DFT results

[EAM (force field)] tetragonal TaW4 [I4/m, #87]: lowest q = 0 optical phonon frequency ν_opt (minus sign if imaginary) = 133.9 cm^-1
[DFT (PBEsol)] MgZnO2 [P4/nmm], at 4.5 GPa: lowest q = 0 optical phonon frequency ν_opt (minus sign if imaginary) = 123.7 cm^-1, average lattice thermal conductivity at 300 K = 17.07 W m-1 K-1, lattice thermal conductivity perpendicular to the c axis at 300 K = 19.01 W m-1 K-1, κl,avg (300 K, no isotope scattering) = 17.46 W m-1 K-1
[PET-OMat-S (machine-learned potential)] tetragonal CuNiSb [P4/nmm, #129]: lowest q = 0 optical phonon frequency ν_opt (minus sign if imaginary) = 91.25 cm^-1
[PET-MAD-S 1.6 (machine-learned potential)] orthorhombic Mo5Pt [Cmmm, #65]: lowest q = 0 optical phonon frequency ν_opt (minus sign if imaginary) = 38.40 cm^-1
[DFT (PBEsol)] rhombohedral MgLaCuAu [R3m, #160]: lowest q = 0 optical phonon frequency ν_opt (minus sign if imaginary) = 92.69 cm^-1, phonon-limited in-plane resistivity ρab at 300 K = 18.80 μΩ cm, c-axis electron-phonon resistivity at 300 K = 49.93 μΩ cm, dimensionless electron–phonon coupling λel-ph = 0.469, electron mean free path at 300 K = 5.371 nm
[PET-MAD-S 1.6 (machine-learned potential)] tetragonal Ra2AuInO4 [P4/mmm, #123], under biaxial strain of +0.75% in the (110) plane: lowest q = 0 optical phonon frequency ν_opt (minus sign if imaginary) = 44.47 cm^-1
[PET-MAD-S 1.6 (machine-learned potential)] trigonal Zr3C2 [P-3m1, #164], under biaxial strain of -1.5% in the (11-20) plane: lowest q = 0 optical phonon frequency ν_opt (minus sign if imaginary) = 121.6 cm^-1
[MACE-MPA-0 (machine-learned potential)] trigonal Cu2HfAs2 [P-3m1, #164]: lowest q = 0 optical phonon frequency ν_opt (minus sign if imaginary) = 74.39 cm^-1
[DFT (PBEsol)] tetragonal MgBeGe2P4 [I-4, #82], under biaxial strain of +1% in the (110) plane: lowest q = 0 optical phonon frequency ν_opt (minus sign if imaginary) = 111.2 cm^-1
[DFT (PBEsol)] tetragonal NaCdPO4 [I-4, #82], under biaxial strain of +3% in the (100) plane: lowest q = 0 optical phonon frequency ν_opt (minus sign if imaginary) = 102.8 cm^-1, relative permittivity εr (electronic contribution, averaged over directions) = 2.591, orientationally averaged refractive index in the long-wavelength limit = 1.610
[r2SCAN meta-GGA] trigonal In3AlN3As [P3m1, #156]: lowest q = 0 optical phonon frequency ν_opt (minus sign if imaginary) = 53.23 cm^-1
[PET-MAD-S 1.6 (machine-learned potential)] tetragonal ordered Fe3Al0.5Ga0.5Si2 [I4/mmm, #139], uniaxial strain ∥ [001]: +3%, transverse dimensions constant: lowest q = 0 optical phonon frequency ν_opt (minus sign if imaginary) = 154.6 cm^-1
[r2SCAN meta-GGA] orthorhombic Cs2AgAs [Cmcm, #63], under biaxial strain of +1.5% in the (001) plane: lowest q = 0 optical phonon frequency ν_opt (minus sign if imaginary) = 36.15 cm^-1, relative permittivity εr (electronic contribution, averaged over directions) = 6.163, orientationally averaged refractive index in the long-wavelength limit = 2.482
[Stillinger-Weber (force field)] Zn3Se2Te [P3m1]: lowest q = 0 optical phonon frequency ν_opt (minus sign if imaginary) = 61.52 cm^-1
[SevenNet-l3i5 (machine-learned potential)] trigonal MgSc2GeO6 [P-3m1, #164], biaxially strained by +1.6% in the (0001) plane, cell otherwise fixed: lowest q = 0 optical phonon frequency ν_opt (minus sign if imaginary) = 40.17 cm^-1
[r2SCAN meta-GGA] tetragonal PdNi2In [P4/mmm, #123]: lowest q = 0 optical phonon frequency ν_opt (minus sign if imaginary) = 118.4 cm^-1
[r2SCAN meta-GGA] rhombohedral ordered ZnS0.5Te0.5 [R3m, #160]: lowest q = 0 optical phonon frequency ν_opt (minus sign if imaginary) = 37.42 cm^-1
[r2SCAN meta-GGA] rhombohedral Ra2LaSbO6 [R-3, #148], uniaxial strain ∥ [11-20]: +1.5%, transverse dimensions constant (remark: doubtful): lowest q = 0 optical phonon frequency ν_opt (minus sign if imaginary) = 28.76 cm^-1, relative permittivity εr (electronic contribution, averaged over directions) = 4.062, orientationally averaged refractive index in the long-wavelength limit = 2.015
[BLYP+D3] trigonal BaInP [P3m1, #156]: lowest q = 0 optical phonon frequency ν_opt (minus sign if imaginary) = 84.87 cm^-1
[DFT (PBEsol)] tetragonal ordered Sn0.375Ge0.625 [P-4m2, #115], under biaxial strain of -0.75% in the (110) plane: lowest q = 0 optical phonon frequency ν_opt (minus sign if imaginary) = 45.25 cm^-1
[DFT (PBEsol)] tetragonal RbMgBi [P4/nmm, #129], under biaxial strain of -2.25% in the (110) plane: lowest q = 0 optical phonon frequency ν_opt (minus sign if imaginary) = 51.44 cm^-1
[DFT (PBEsol)] cubic Fe3Se4 [Fd-3m, #227] (remark: not the ground state): lowest q = 0 optical phonon frequency ν_opt (minus sign if imaginary) = -70.36 cm^-1
[DFT (PBEsol)] cubic ScIrCoIn [F-43m, #216]: lowest q = 0 optical phonon frequency ν_opt (minus sign if imaginary) = 160.6 cm^-1
[PET-MAD-S 1.6 (machine-learned potential)] tetragonal Ga4BP5 [I-4, #82]: lowest q = 0 optical phonon frequency ν_opt (minus sign if imaginary) = 127.6 cm^-1, average lattice thermal conductivity at 300 K = 36.21 W m-1 K-1, lattice thermal conductivity perpendicular to the c axis at 300 K = 36.54 W m-1 K-1, c-axis lattice thermal conductivity at 300 K = 35.53 W m-1 K-1, κl,avg (300 K, no isotope scattering) = 37.66 W m-1 K-1
[DFT (PBEsol)] hexagonal Nb4ZnAlC2 [P-6m2, #187]: lowest q = 0 optical phonon frequency ν_opt (minus sign if imaginary) = 71.67 cm^-1
[HSE06 hybrid DFT] monoclinic Pt2AgAu [P2/m, #10]: lowest q = 0 optical phonon frequency ν_opt (minus sign if imaginary) = 65.15 cm^-1
[rVV10] C5H3ClN2O2 [P1], at 6 GPa: lowest q = 0 optical phonon frequency ν_opt (minus sign if imaginary) = 88.40 cm^-1
[PET-OMAD-S (machine-learned potential)] monoclinic Y2PtSi [P21/m, #11]: lowest q = 0 optical phonon frequency ν_opt (minus sign if imaginary) = 68.14 cm^-1
[DFT (PBEsol)] hexagonal TiRuWN3 [P-6, #174]: lowest q = 0 optical phonon frequency ν_opt (minus sign if imaginary) = -196.4 cm^-1
[MACE-MPA-0 (machine-learned potential)] rhombohedral NbRu3Si4 [R3, #146]: lowest q = 0 optical phonon frequency ν_opt (minus sign if imaginary) = 129.2 cm^-1
[r2SCAN meta-GGA] tetragonal ordered Ga0.75Al0.25N [I-42m, #121], under biaxial strain of -1.2% in the (001) plane: lowest q = 0 optical phonon frequency ν_opt (minus sign if imaginary) = 205.8 cm^-1, average lattice thermal conductivity at 300 K = 127.9 W m-1 K-1, lattice thermal conductivity perpendicular to the c axis at 300 K = 128.2 W m-1 K-1, c-axis lattice thermal conductivity at 300 K = 127.4 W m-1 K-1, κl,avg (300 K, no isotope scattering) = 140.9 W m-1 K-1
[MACE-MPA-0 (machine-learned potential)] Mo2TiSi3 [Amm2], +1.5% uniaxial strain along [010], other dimensions held: lowest q = 0 optical phonon frequency ν_opt (minus sign if imaginary) = 103.9 cm^-1